Q: What does DFT-r2SCAN give for Ca2Rh3Ga (space group R-3m)?
A: The bare conduction-electron plasma energy Ep is 3.93 eV, the smallest eigenvalue of the unscreened plasma frequency tensor is 3.69 eV, the lowest bulk plasmon energy is 8.92 eV, the −ε′/ε″ (633 nm) is 0.26, the solar absorptance of an opaque sample is 37 % and the visible transmittance T_vis at a film thickness of 10 nm is 22 %.

Task: estimate the r2SCAN+rVV10 result for Au3La4Sb8 (space group P-4m2).
Answer: bare conduction-electron plasma energy Ep 4.12 eV, smallest eigenvalue of the unscreened plasma frequency tensor 1.11 eV, lowest bulk plasmon energy 13.31 eV, solar absorptance of an opaque sample 45 %, visible transmittance T_vis at a film thickness of 10 nm 25 % and width of the photon-energy range with hyperbolic dispersion 0.00 eV

Q: What does DFT-r2SCAN give for Ti4SbAsN2 (space group P-6m2)?
A: The bare conduction-electron plasma energy Ep is 3.96 eV, the smallest eigenvalue of the unscreened plasma frequency tensor is 3.70 eV, the lowest bulk plasmon energy is 17.14 eV, the −ε′/ε″ (633 nm) is 0.01, the solar absorptance of an opaque sample is 42 % and the visible transmittance T_vis at a film thickness of 10 nm is 25 %.

Task: estimate the DFT-r2SCAN result for Al8Ni4Ca (space group I4/mmm).
Answer: bare conduction-electron plasma energy Ep 4.15 eV, smallest eigenvalue of the unscreened plasma frequency tensor 3.61 eV, lowest bulk plasmon energy 16.56 eV, solar absorptance of an opaque sample 41 %, visible transmittance T_vis at a film thickness of 10 nm 27 % and width of the photon-energy range with hyperbolic dispersion 0.00 eV

Q: What does DFT-r2SCAN give for IrRhFe6 (space group P4/mmm)?
A: The bare conduction-electron plasma energy Ep is 5.27 eV, the solar absorptance of an opaque sample is 39 %, the visible transmittance T_vis at a film thickness of 10 nm is 20 %, the width of the photon-energy range with hyperbolic dispersion is 0.00 eV and the average interband ε₂ between 800 and 2500 nm is 37.

Task: estimate the DFT-r2SCAN result for IrRh2YC (space group P4/mmm).
Answer: bare conduction-electron plasma energy Ep 1.86 eV, smallest eigenvalue of the unscreened plasma frequency tensor 1.81 eV, lowest bulk plasmon energy 13.36 eV, solar absorptance of an opaque sample 49 %, visible transmittance T_vis at a film thickness of 10 nm 20 % and width of the photon-energy range with hyperbolic dispersion 0.00 eV

Q: What does DFT-r2SCAN give for In3Mg3Ba (space group Pmmn)?
A: The bare conduction-electron plasma energy Ep is 3.09 eV, the smallest eigenvalue of the unscreened plasma frequency tensor is 2.31 eV, the lowest bulk plasmon energy is 10.60 eV, the −ε′/ε″ (633 nm) is 0.13, the solar absorptance of an opaque sample is 37 % and the visible transmittance T_vis at a film thickness of 10 nm is 13 %.

Task: estimate the DFT-r2SCAN result for Zn2Ni5B2 (space group Cmce).
Answer: bare conduction-electron plasma energy Ep 3.26 eV, lowest bulk plasmon energy 14.32 eV, −ε′/ε″ (633 nm) 0.19, solar absorptance of an opaque sample 40 %, visible transmittance T_vis at a film thickness of 10 nm 25 % and width of the photon-energy range with hyperbolic dispersion 0.00 eV